cubic PbY₁₆Zn₇S₃₂ [#215] by r2SCANh → cell volume (56 atoms) 1350 Å³, volume per atom 24.10 Å³
orthorhombic ZrV₃C₄ [#25] by DFT (r2SCAN) → unit cell volume (8 atoms) 99.35 Å³
tetragonal TiCo₂Pt [#123] by BEEF-vdW → cell volume 52.35 Å³, number of atoms in the cell 4
tetragonal V₂Rh₄ZnGa [#123] by DFT (PBE) → cell volume V (8 atoms) 110.8 Å³
Cs2MgMnF6 [P-6m2] by r2SCAN+U → unit-cell volume (20 atoms) 330.6 Å³, volume per atom 16.53 Å³
BaBi2Ta2O9 [I4/mmm] by HSEsol → cell volume (Z = 2) 372.7 Å³
rhombohedral CuNb₂S₄ [#160] by DFT (r2SCAN) → cell volume (hexagonal axes) 379.1 Å³, number of atoms in the cell 21, volume per atom 18.05 Å³
cubic LaTh₃ [#221] by DFT (r2SCAN) → volume of the conventional unit cell 130.6 Å³, number of formula units Z 1, volume per atom 32.66 Å³
monoclinic LaAsP₄ [#11] by r2SCAN+rVV10 → conventional cell volume 272.0 Å³, number of atoms in the cell 12
C17H12N2O [P-1] by r2SCAN+rVV10 → unit cell volume (Z = 2) 623.4 Å³, volume per atom 9.740 Å³
BaHfSb2 [R-3m] by hybrid DFT (HSE06) → conventional cell volume (hexagonal axes) 385.4 Å³, number of atoms in the cell 12
cubic MoSi₂ [#225] by PET-MAD-S 1.6 (machine-learned potential) → unit-cell volume (12 atoms) 200.9 Å³